formula & symmetry & system & theory & remark & result \\
\hline
Ru₂Si₃ & Pbcn, no. 60 & excess electron self-trapped as a small polaron & r2SCAN & no self-trapped carrier was found & EST 0.00 eV \\
TiV₂Fe & Immm, no. 71 & - & r2SCAN & - & D(EF) 0.54 per eV per atom \\
FeSbO₄ & C2, no. 5 & - & mBEEF & - & maximum local spin moment 4.027 Bohr magnetons \\
Ag3Au8Al2 & P2/m & - & r2SCAN & - & Im ε_inter at ħω = 3 eV 4.9; Im ε_inter at ħω = 5 eV 4.3 \\
BaFeF₄ & Cmc2₁, no. 36 & - & GW (G0W0 from r2SCAN) & - & computed minimum direct band gap 5.23 eV; computed band gap including spin-orbit coupling 5.23 eV; Z factor at the valence band edge 0.73; Z factor at the conduction band edge 0.81 \\
CaZn₇Al₅ & Imm2, no. 44 & - & r2SCAN & - & E_f -0.09 eV atom⁻¹ \\
Fdd2 Au2O3(110) on I41/amd BaCu2O2(001) & - & - & r2SCAN+rVV10 with HSE06 band edges & - & VBO (Au₂O₃ − BaCu₂O₂) -0.38 eV; CBO (Au₂O₃ − BaCu₂O₂) -0.46 eV \\
ThP₂ & Pnma, no. 62 & - & r2SCAN & - & density of states at the Fermi energy including spin-orbit interaction 0.11 per eV per atom \\